Computed values

pyrochlore Y$_2$Mo$_2$O$_7$, +2% biaxial strain in the (001) plane, other dimensions held by r²SCAN → mean distance to the nearest neighbour 2.102 Å, shortest distance from O to its first shell of neighbours 2.044 Å, longest distance from O to its first shell of neighbours 2.254 Å
orthorhombic Cu$_2$Ag$_3$ (space group Immm), on the lattice of Au2Ag3 by r²SCAN → mean distance to the nearest neighbour 2.780 Å, mean distance from the Cu site to its 12 nearest neighbours 2.893 Å
tetragonal HfFeNiSi$_2$ (space group I$\bar{4}$m2), -2.4% uniaxial strain along [001], other dimensions held by r²SCAN → mean distance to the nearest neighbour 2.345 Å, shortest distance from Si to its first shell of neighbours 2.216 Å, longest distance from Si to its first shell of neighbours 2.276 Å
orthorhombic FeZn$_2$ (0 0 1) surface (space group Cmcm), 8.4 Å film by r²SCAN → mean distance to the nearest neighbour 2.557 Å, distance between the film's outermost nuclei 6.789 Å, shortest distance between two atoms 2.441 Å
tetragonal Y$_4$Au$_3$Cd (space group P4/mmm), on the lattice of Y4Au3Zn by r²SCAN → mean distance to the nearest neighbour 3.064 Å, mean distance from the Cd site to its 8 nearest neighbours 3.186 Å
trigonal KRhSe$_2$ (10$\bar{1}$0) surface (space group P$\bar{3}$m1), 9.9 Å film by HSE06 → mean distance to the nearest neighbour 2.627 Å, distance between the film's outermost nuclei 8.349 Å, shortest distance between two atoms 2.367 Å
θ-Al2O3 (space group C2/m), +2.4% uniaxial strain along [100], other dimensions held by r²SCAN → mean distance to the nearest neighbour 1.794 Å, shortest distance from Al to its first shell of neighbours 1.761 Å, longest distance from Al to its first shell of neighbours 2.006 Å
monoclinic Mn$_2$Fe$_3$Pd (0 1 0) surface (space group C2/m), 7.0 Å film by PBEsol (remark: doubtful) → mean distance to the nearest neighbour 2.428 Å, distance between the film's outermost nuclei 5.574 Å, shortest distance between two atoms 2.369 Å
cubic Y$_4$O (space group Pm$\bar{3}$m), on the lattice of La4O by r²SCAN → mean distance to the nearest neighbour 2.816 Å, mean distance from the Y site to its first shell of neighbours 3.319 Å
tetragonal Mg$_2$CdZnSe$_4$ (space group P$\bar{4}$m2), +2% biaxial strain in the (110) plane, other dimensions held by r²SCAN → mean distance to the nearest neighbour 2.580 Å, shortest distance from Cd to its first shell of neighbours 2.675 Å, longest distance from Cd to its first shell of neighbours 2.675 Å
rhombohedral B$_3$Al$_5$As$_3$Bi$_5$ (space group R3m), on the lattice of B3Al5As3Sb5 by r²SCAN → mean distance to the nearest neighbour 2.376 Å, mean distance from the Bi site to its 4 nearest neighbours 2.524 Å
trigonal Cu$_2$SnP$_2$ (10$\bar{1}$1) surface (space group P$\bar{3}$m1), 5.9 Å film by r²SCAN → mean distance to the nearest neighbour 2.346 Å, distance between the film's outermost nuclei 3.829 Å, shortest distance between two atoms 2.240 Å
orthorhombic Mn$_2$Pt$_5$Zn (1 0 0) surface (space group Pbam), 5.4 Å film by r²SCAN → mean distance to the nearest neighbour 2.565 Å, distance between the film's outermost nuclei 4.631 Å, shortest distance between two atoms 2.504 Å
monoclinic Cu$_3$Al$_5$ (1 0 0) surface (space group C2/m), 4.6 Å film by r²SCAN → mean distance to the nearest neighbour 2.480 Å, distance between the film's outermost nuclei 4.020 Å, shortest distance between two atoms 2.453 Å
orthorhombic In$_2$AlN$_2$P (0 1 0) surface (space group Imm2), 5.0 Å film by PBEsol → mean distance to the nearest neighbour 2.192 Å, distance between the film's outermost nuclei 3.715 Å, shortest distance between two atoms 1.967 Å